{"compound": "amorphous HfAl2O5", "system": "Nb on Al's site, mean over sites", "method": "HSE", "remark": "this method missed its lab check; a learned potential made the glass; only 3 of 6 sites gave a value; often inside a band", "vertical level position in the gap measured from EV, charge change 0 to -1 [eV]": 6.04, "EC − Et, vertical transition 0 → -1 [eV]": -0.17}